formula, symmetry, functional, result
monoclinic InPd5, P2/m, hybrid DFT (HSE06), unit cell volume (Z = 1) 93.75 Å³; volume per atom 15.63 Å³
Co2Pt5Ni5, C2/m, SevenNet-0 (machine-learned potential), conventional cell volume 311.0 Å³; number of atoms in the cell 24
monoclinic Al7Fe2Mn2, C2/m, DFT-PBEsol, conventional cell volume (Z = 2) 288.4 Å³; volume per atom 13.11 Å³
Cd2Hg2ZnSe5, Cm, hybrid DFT (HSE06), unit-cell volume (20 atoms) 558.9 Å³; volume per atom 27.95 Å³
tetragonal GaNiSi, P4/nmm, DFT (r2SCAN), cell volume V 82.80 Å³; number of formula units Z 2
orthorhombic ordered Cs0.5Rb0.5O, Imm2, DFT-PBEsol, volume of the conventional unit cell (8 atoms) 188.3 Å³
orthorhombic ReScGe2, Pbam, DFT (r2SCAN), cell volume (Z = 12) 796.3 Å³; volume per atom 16.59 Å³
orthorhombic Al2Ga3ScN6, C222, PET-OMAD-S (machine-learned potential), cell volume 276.5 Å³; number of atoms in the cell 24
Sb2TeS5, Cmcm, HSE06+D3, unit cell volume (32 atoms) 909.8 Å³
orthorhombic Sc2CuTe2F4, Amm2, r2SCAN+rVV10, cell volume V (18 atoms) 363.1 Å³
orthorhombic VCu3Se2S2, Cmm2, PET-OMat-S (machine-learned potential), unit cell volume 335.0 Å³; number of formula units Z 2
chalcopyrite AIS, -, r2SCANh, volume of the unit cell 393.0 Å³; number of atoms in the cell 16
V4O7, P-1, PBE+D3, conventional cell volume (Z = 2) 219.8 Å³; volume per atom 9.990 Å³
tetragonal Ir2YP2, P4/nmm, r2SCAN+D3(BJ)-ATM, volume of the unit cell 159.1 Å³; number of atoms in the cell 10
In7Ir9S24, C2/m, r2SCAN+rVV10, cell volume V (Z = 2) 1634 Å³
cubic tin(II) telluride, -, DFT (r2SCAN), unit-cell volume (Z = 4) 257.1 Å³